{"compound": "orthorhombic Nb2WMo2", "space_group": "Cmcm, No. 63", "method": "DFT-r2SCAN", "zz component of the W electric-field-gradient tensor in its principal axis system [×10²¹ V/m²]": 3.63, "quadrupole asymmetry parameter for tungsten": 0.09}
{"compound": "La2AgBi", "space_group": "P4/mmm", "method": "r²SCAN+rVV10", "zz component of the Bi electric-field-gradient tensor in its principal axis system [×10²¹ V/m²]": -19.4, "quadrupole asymmetry parameter for bismuth": 0.00, "modulus of the bismuth nuclear quadrupole coupling e²Qq/h [MHz]": 198, "frequency of the uppermost Bi NQR line [MHz]": 33.0}
{"compound": "orthorhombic TaI2Cl2", "space_group": "Immm, No. 71", "method": "r²SCAN+rVV10", "zz component of the Ta electric-field-gradient tensor in its principal axis system [×10²¹ V/m²]": -16.7, "quadrupole asymmetry parameter for tantalum": 0.49, "modulus of the tantalum nuclear quadrupole coupling e²Qq/h [MHz]": 1283, "frequency of the uppermost Ta NQR line [MHz]": 268, "zz component of the Cl electric-field-gradient tensor in its principal axis system [×10²¹ V/m²]": 5.25, "quadrupole asymmetry parameter for chlorine": 0.19}
{"compound": "orthorhombic SrLaAgS3", "space_group": "Pnma, No. 62", "method": "DFT-r2SCAN", "zz component of the Ag electric-field-gradient tensor in its principal axis system [×10²¹ V/m²]": 2.96, "quadrupole asymmetry parameter for silver": 0.26, "zz component of the Sr electric-field-gradient tensor in its principal axis system [×10²¹ V/m²]": -2.01, "quadrupole asymmetry parameter for strontium": 0.87, "modulus of the strontium nuclear quadrupole coupling e²Qq/h [MHz]": 14.8, "frequency of the uppermost Sr NQR line [MHz]": 2.31}
{"compound": "ScRh3B2", "space_group": "P6/mmm", "method": "DFT-r2SCAN", "zz component of the Sc electric-field-gradient tensor in its principal axis system [×10²¹ V/m²]": 0.44, "quadrupole asymmetry parameter for scandium": 0.03, "modulus of the scandium nuclear quadrupole coupling e²Qq/h [MHz]": 2.36, "frequency of the uppermost Sc NQR line [MHz]": 0.506, "zz component of the Rh electric-field-gradient tensor in its principal axis system [×10²¹ V/m²]": 3.65, "quadrupole asymmetry parameter for rhodium": 0.20}
{"compound": "monoclinic Pd4Pt3Ga", "space_group": "C2/m, No. 12", "method": "DFT-r2SCAN", "zz component of the Ga electric-field-gradient tensor in its principal axis system [×10²¹ V/m²]": -5.86, "quadrupole asymmetry parameter for gallium": 0.15, "modulus of the gallium nuclear quadrupole coupling e²Qq/h [MHz]": 24.2, "frequency of the uppermost Ga NQR line [MHz]": 12.2}
{"compound": "tetragonal Ti8CoNi3", "space_group": "P4/mmm, No. 123", "method": "DFT-r2SCAN", "zz component of the Co electric-field-gradient tensor in its principal axis system [×10²¹ V/m²]": -1.39, "quadrupole asymmetry parameter for cobalt": 0.00, "modulus of the cobalt nuclear quadrupole coupling e²Qq/h [MHz]": 14.1, "frequency of the uppermost Co NQR line [MHz]": 3.03}
{"compound": "tetragonal Rb2MgZnF6", "space_group": "P4/mmm, No. 123", "method": "DFT-r2SCAN", "zz component of the Rb electric-field-gradient tensor in its principal axis system [×10²¹ V/m²]": 0.193, "quadrupole asymmetry parameter for rubidium": 0.87, "modulus of the rubidium nuclear quadrupole coupling e²Qq/h [MHz]": 0.623, "frequency of the uppermost Rb NQR line [MHz]": 0.349, "zz component of the Mg electric-field-gradient tensor in its principal axis system [×10²¹ V/m²]": 0.131, "quadrupole asymmetry parameter for magnesium": 0.00}